Simulation summary

PET-OMAD-S (machine-learned potential) predicts that ScLiZnAl [#216] has a unit cell volume of 252.1 Å³ and a number of atoms in the cell of 16.
r2SCAN+SOC gives Sc2NbZn [#123] a unit-cell volume (Z = 1) of 78.08 Å³.
r2SCAN+SOC gives SrCuIn [#12] a cell volume of 306.6 Å³ and a number of atoms in the cell of 12.
r2SCAN+rVV10 gives As2TeS2 [#14] a cell volume (20 atoms) of 518.4 Å³.
HSE06+D3 gives AuIn11Si12Se36 [#5] a cell volume V of 2826 Å³ and a number of atoms in the cell of 120.
r2SCAN gives MgPt2Zn2 [#127] a unit-cell volume of 152.8 Å³ and a number of atoms in the cell of 10.
LDA predicts that ordered Ga0.8Al0.2P0.4Sb0.6 [#160] has a volume of the conventional unit cell (hexagonal axes, 30 atoms) of 735.2 Å³.
r2SCAN0 gives CdCl2-type FeCl2 a unit cell volume (hexagonal axes, Z = 3) of 205.0 Å³ and a volume per atom of 22.78 Å³.
r2SCAN gives Mg2Pd5PtB [#107] a unit cell volume (18 atoms) of 262.3 Å³.
PBEsol predicts that chalcopyrite ZnSiAs2 [I-42d] has a cell volume V of 342.1 Å³ and a number of atoms in the cell of 16.
HSE06 gives Rb3CuC4 [C2/m] a conventional cell volume of 469.6 Å³ and a number of formula units Z of 2.
MACE-MPA-0 (machine-learned potential) predicts that HfTaF6 [#225] has a conventional cell volume of 590.8 Å³ and a number of formula units Z of 4.
PBEsol predicts that ScNbC2 [R-3m] has a cell volume (hexagonal axes, Z = 3) of 137.2 Å³.
LDA predicts that InBSb2 [R3m] has a unit cell volume (hexagonal axes, Z = 3) of 300.7 Å³ and a volume per atom of 25.06 Å³.
r2SCAN predicts that Cr5Ge [#65] has a unit cell volume (12 atoms) of 162.4 Å³.
PBEsol gives HfNbCN [#109] a cell volume V (16 atoms) of 180.7 Å³ and a volume per atom of 11.29 Å³.